First-principles data

Task: estimate the r²SCAN result for Ta7MoN8 in Imm2.
Answer: magnetic moment 0.00 μB per formula unit

Task: estimate the r²SCAN result for HfZrAuZn in P4/nmm.
Answer: magnetic moment 0.00 μB per formula unit

Q: What does r2SCAN+rVV10 give for Y4Bi3 in I-43d?
A: The magnetic moment is 2.9 μB per formula unit.

Q: What does HLE17 give for Co4Al3 in I4/mmm (remark: another spin order may be lower)?
A: The magnetic moment is 4.92 μB per formula unit.